{"compound": "Sr2Zr3O8", "space_group": "C2/m", "system": "N on the O site (N_{O}), 4i site at (0.1, 0, 0.41)", "method": "r2SCAN with HSE06 band edges", "remark": "further charges may be stable", "zero-phonon line energy E_ZPL for capture of an electron by the defect with charge 0 [eV]": 3.45, "relaxation energy for electron capture in charge state 0 [eV]": 1.28, "avg. phonon energy (e⁻ capture at q = 0) [meV]": 56, "lower-bound Huang-Rhys factor for capture of an electron by the defect with charge 0": 23.1, "photoluminescence peak energy for radiative recombination of a conduction-band electron with the defect in charge state 0 [eV]": 2.17}
{"compound": "Tl2PuTa3O12", "space_group": "R-3m", "method": "r2SCAN", "formation energy from the elements [eV atom⁻¹]": -2.53}
{"compound": "Sr2Zn3Ga4Si", "space_group": "P-4m2", "system": "neutral vacancy on the Zn sublattice (V_{Zn}) (5-fold site), 30-site supercell", "method": "PBEsol", "density of states N(E) averaged over approximately EF ± 0.4 eV [states/eV per atom]": 0.353}
{"compound": "IrPtCuGa", "space_group": "F-43m", "method": "r2SCAN", "unscreened Drude plasma energy [eV]": 5.75, "lowest plasmon frequency [eV]": 20.58, "localized surface plasmon resonance quality factor −ε1/ε2 at 633 nm": 0.11, "opaque-surface solar absorptance α_sol [%]": 41, "visible transmittance T_vis at a film thickness of 10 nm [%]": 25, "⟨ε2^inter⟩ (800–2500 nm)": 23}
{"compound": "CdMoO2(PO4)", "space_group": "P21/c", "method": "r2SCAN+U shifted to the HSE06 gap", "photon energy hν at the 1 per micron onset of direct absorption [eV]": 3.35, "calculated excess of the optical onset over the energy gap [eV]": 0.22, "photon energy hν at the 10 per micron onset of direct absorption [eV]": 4.66, "linear absorption coefficient (direct transitions, 589 nm) [per μm]": 0.00, "ideal solar cell efficiency for a 0.5 μm thick absorber with direct absorption only [%]": 1.8}
{"compound": "Sc2WMn3", "space_group": "C2/m", "system": "(110) face, top layer Sc, then WMn2", "method": "r2SCAN", "workfunction [eV]": 2.71}
{"compound": "RbZnAlAs2", "space_group": "Cmme", "method": "r2SCAN+rVV10", "electric field gradient Vzz at Rb [×10²¹ V/m²]": 0.43, "ηQ(Rb)": 0.27, "magnitude of the Rb quadrupole coupling constant [MHz]": 1.39, "highest ν_NQR(Rb) [MHz]": 0.701, "electric field gradient Vzz at Zn [×10²¹ V/m²]": -18.1, "ηQ(Zn)": 0.05}
{"compound": "RbAcSe2", "space_group": "P63/mmc", "method": "EV93", "calculated min. direct gap [eV]": 3.140}
{"compound": "Rb2Pu2F7", "space_group": "Cmmm", "method": "r2SCAN+U", "plutonium site moment [Bohr magnetons]": 4.83}
{"compound": "Mg2Cu2Zn", "space_group": "C2/c", "method": "r2SCAN", "400–700 nm absorption cross section per volume of a sphere in water in the small-particle limit [μm²/μm³]": 13, "700–1350 nm absorption cross section per volume of a sphere in water in the small-particle limit [μm²/μm³]": 2.3}
{"compound": "Lu3Cu4Ge4", "space_group": "Immm", "method": "r2SCAN", "elastic constant C11 [GPa]": 215, "elastic constant C12 [GPa]": 75.6, "elastic constant C13 [GPa]": 56.1, "elastic constant C22 [GPa]": 194, "elastic constant C23 [GPa]": 62.5, "elastic constant C33 [GPa]": 223}
{"compound": "AlB2-type YSi2(11-20)/Ba2ZnAs2(010)", "method": "r2SCAN+rVV10", "remark": "this method failed a lab check: work of separation", "work of separation (WoS) [J/m^2]": 0.74}
{"compound": "Ag3F8", "space_group": "P21/c", "system": "Hg on the Ag site (Hg_{Ag}) (site 1 of 2), 16.7% Hg-doped", "method": "LDA", "density of states N(E) averaged over approximately EF ± 0.4 eV [states/eV per atom]": 0.279}
{"compound": "Zr3Mn8Zn", "space_group": "P3m1", "method": "r2SCAN", "electric field gradient Vzz at Zn [×10²¹ V/m²]": -1.61, "ηQ(Zn)": 0.79, "magnitude of the Zn quadrupole coupling constant [MHz]": 4.76, "highest ν_NQR(Zn) [MHz]": 1.30}
{"compound": "YZnGa", "space_group": "P63/mmc", "method": "r2SCAN", "first-neighbor distance r(Zn–Ga) [Å]": 2.51, "first-neighbor distance r(Y–Zn) [Å]": 3.11}
{"compound": "Be2CdZnTe4", "space_group": "P3m1", "method": "HISS+SOC", "lowest optical phonon frequency at Γ (imaginary shown as negative) [cm⁻¹]": 32.21}
{"compound": "HfTaNb4", "space_group": "C2/m", "method": "r2SCAN", "N(EF) with SOC [per eV per atom]": 1.57, "atomization energy per atom with SOC [eV atom⁻¹]": 6.46}
{"compound": "Sr4CaMg3", "space_group": "Pmmm", "method": "r2SCAN", "electric field gradient Vzz at Ca [×10²¹ V/m²]": 1.21, "ηQ(Ca)": 0.74, "magnitude of the Ca quadrupole coupling constant [MHz]": 1.19, "highest ν_NQR(Ca) [MHz]": 0.240}
{"compound": "Hf3Nb3Pt2", "space_group": "Pmm2", "system": "ε_[010] = -3%, uniaxial", "method": "PBEsol", "atomic volume [Å³/atom]": 17.6}
{"compound": "BaLuCuSe3", "space_group": "Cmcm", "method": "HSE06", "lowest optical phonon frequency at Γ (imaginary shown as negative) [cm⁻¹]": 45.94}
{"compound": "Li5ScSn6", "space_group": "P2/m", "method": "r2SCAN", "first-neighbor distance r(Li–Sn) [Å]": 2.94, "first-neighbor distance r(Sc–Sn) [Å]": 3.08}
{"compound": "BaMgBi3", "space_group": "Pbcm", "method": "r2SCAN+rVV10", "magnitude of the Mg quadrupole coupling constant [MHz]": 7.78, "highest ν_NQR(Mg) [MHz]": 2.33}
{"compound": "Cd2OSe", "space_group": "Cmc21", "method": "HSE06", "calculated direct band gap [eV]": 0.40, "calculated Eg (with SOC) [eV]": 0.33, "calculated direct band gap with SOC [eV]": 0.37}
{"compound": "Cmcm ZrSi2(010) on Fm-3m ZrO2(111)", "method": "r2SCAN+rVV10 with HSE06 band edges", "remark": "this method failed a lab check: a barrier's change between two metals on one substrate", "n-SBH [eV]": 1.60, "p-SBH [eV]": 3.39}
{"compound": "Na2MnCl5", "space_group": "Cmcm", "method": "r2SCAN+U+rVV10 shifted to the HSE06 gap", "static index of refraction (electronic only)": 1.77, "high-frequency dielectric constant ε∞": 3.14, "refractive index at 589 nm": 1.88, "long-wavelength refractive-index anisotropy": 0.226, "refractive-index anisotropy at 589 nm": 0.348, "photon energy hν at the 1 per micron onset of direct absorption [eV]": 2.68}
{"compound": "V2Pd9Pt", "space_group": "P4/mmm", "method": "r2SCAN", "normalized volume derivative of the magnetic moment, (V/M)(dM/dV)": 1.92, "B [GPa]": 190}
{"compound": "Pb(001) on N-ended Ta2N(−12−11) (ε-Fe2N structure)", "method": "r2SCAN+rVV10", "interfacial cleavage energy [J/m^2]": 1.50, "work of adhesion (limited to the metal's work of cohesion) [J/m^2]": 0.933, "wetting angle [°]": 0, "interfacial distance [Å]": 1.68}
{"compound": "Ta6SnSb", "space_group": "Pm-3", "method": "r2SCAN", "atomic volume [Å³/atom]": 18.4}
{"compound": "Ca2AuBi", "space_group": "P4/mmm", "method": "r2SCAN+rVV10", "400–700 nm absorption cross section per volume of a sphere in water in the small-particle limit [μm²/μm³]": 38, "700–1350 nm absorption cross section per volume of a sphere in water in the small-particle limit [μm²/μm³]": 2.1}
{"compound": "bridgmanite (magnesium metasilicate)", "system": "Mg self-interstitial (Mg_{i})", "method": "r2SCAN with HSE06 band edges", "remark": "further charges may be stable", "zero-phonon energy for hole capture at a centre of charge +1 [eV]": 5.53, "reorganisation energy λ for hole capture by a centre of charge +1 [eV]": 2.52, "average phonon energy for hole capture in charge state +1 [meV]": 62, "HR factor S, lower limit (h⁺ capture, charge state +1)": 40.6, "classical barrier ΔEb for non-radiative hole capture in the +1 charge state [eV]": 0.90, "emission peak energy for radiative hole capture in charge state +1 [eV]": 3.01}
{"compound": "Pt3B", "space_group": "Imm2", "method": "r2SCAN", "CIELAB lightness L*": 81, "CIE a*": 1, "yellowness (b*)": 8, "chroma (C*ab)": 8}
{"compound": "Na2InPuI6", "space_group": "R3", "method": "r2SCAN+U", "absolute difference between majority- and minority-spin VBM energies [eV]": 0.09, "conduction band edge splitting ΔEc between spin channels [eV]": 1.75}